According to DFT-r2SCAN, Y3BiS6 (P21/m) has an energy above hull of 24 meV/atom, a cohesive energy of 5.13 eV/atom, a density of 4.62 g/cm³ and a formation energy with spin-orbit coupling of -1.854 eV/atom.
At the DFT-r2SCAN level, SrCa2MgTe4 (R-3m) shows a bulk modulus of 41 GPa.